First-principles data

r²SCAN+rVV10 with HSE06 band edges gives Pmc2_1 AlInN2(100) [wurtzite (11-20)] covered by P6_3/mmc V2AlC(0001) (remark: this method failed a lab check: a barrier's change between two metals on one substrate) an Ec − EF at the interface of 0.0188 eV and an EF − Ev at the interface of 2.50 eV.
r²SCAN+rVV10 with HSE06 band edges gives Fd-3m MgRh2O4(100) covered by Im-3m Cr(100) (remark: this method failed a lab check: a barrier's change between two metals on one substrate) an Ec − EF at the interface of 0.88 eV and an EF − Ev at the interface of 2.23 eV.
r²SCAN with hybrid band edges predicts that a-Ga0.7Zr0.3O1.65 in contact with Si (remark: a learned potential made the glass; this method failed its lab check) has a band offset CBM(Ga0.7Zr0.3O1.65) − CBM(Si) of 0.064 eV and a band offset VBM(Si) − VBM(Ga0.7Zr0.3O1.65) of 4.121 eV.
r²SCAN with HSE06 band edges gives a ScNi2Ga contact on AlN(000-1) (remark: this method failed its lab check) an Ec − EF at the interface of 1.80 eV and an EF − Ev at the interface of 3.81 eV.
r²SCAN with HSE06 band edges gives a ScP contact on AlN(000-1) (remark: this method failed its lab check) an Ec − EF at the interface of 2.03 eV and an EF − Ev at the interface of 3.58 eV.
r²SCAN with HSE06 band edges gives an Er contact on InP(001) (remark: this method failed a lab check: a barrier's change between two contacts on one III–V crystal; this method failed a lab check: a barrier's change between two nitrides or other such compounds on Si or Ge; 4f levels left out) an Ec − EF at the interface of -0.0247 eV and an EF − Ev at the interface of 1.36 eV.
r²SCAN+rVV10 with HSE06 band edges predicts that P63/mmc Zr(0001) on Pnma Sb2S3(100) (remark: this method failed a lab check: a barrier's change between two metals on one substrate) has an Ec − EF at the interface of 0.514 eV and an EF − Ev at the interface of 1.27 eV.
r²SCAN with hybrid band edges gives a-Hf0.6La0.4O1.8 in contact with monolayer MoTe2 (remark: a learned potential made the glass; this method failed its lab check) a band offset CBM(Hf0.6La0.4O1.8) − CBM(MoTe2) of 2.554 eV and a band offset VBM(MoTe2) − VBM(Hf0.6La0.4O1.8) of 1.907 eV.
r²SCAN+rVV10 with HSE06 band edges gives I4/m XeIF7(001) covered by I4/mmm MoSi2(001) (remark: this method failed a lab check: a barrier's change between two metals on one substrate) an Ec − EF at the interface of 1.66 eV and an EF − Ev at the interface of 3.03 eV.
r²SCAN+rVV10 with HSE06 band edges gives the Au(001)/rock salt-type KBr(110) interface an Ec − EF at the interface of 2.85 eV.
r²SCAN+rVV10 with HSE06 band edges predicts that I-42d AgGaSe2(101) covered by Fm-3m PtIn2(110) (remark: this method failed a lab check: a barrier's change between two metals on one substrate) has an Ec − EF at the interface of 0.507 eV and an EF − Ev at the interface of 0.882 eV.
r²SCAN+rVV10 with HSE06 band edges gives the Cu(111)/antifluorite-type Na2O(111) interface an Ec − EF at the interface of 2.54 eV.
r²SCAN with HSE06 band edges gives a C49-TiSi2 contact on GaP(001) (remark: this method failed a lab check: a barrier's change between two contacts on one III–V crystal; this method failed a lab check: a barrier's change between two nitrides or other such compounds on Si or Ge) an Ec − EF at the interface of 1.27 eV and an EF − Ev at the interface of 0.97 eV.
r²SCAN+rVV10 with HSE06 band edges predicts that Cmce Ba2PdF6(100) covered by Fm-3m NbN(100) (remark: this method failed a lab check: a barrier's change between two metals on one substrate) has an Ec − EF at the interface of 1.22 eV and an EF − Ev at the interface of 2.81 eV.
r²SCAN with HSE06 band edges gives a Hf5Ga3 contact on Ga2AsSb(110) (remark: this method failed its lab check) an Ec − EF at the interface of -0.04 eV and an EF − Ev at the interface of 0.45 eV.
r²SCAN+rVV10 with HSE06 band edges gives P63/mmc Lu(0001) on Fm-3m Na2O(111) (remark: this method failed a lab check: a barrier's change between two metals on one substrate) an Ec − EF at the interface of 0.583 eV and an EF − Ev at the interface of 3.01 eV.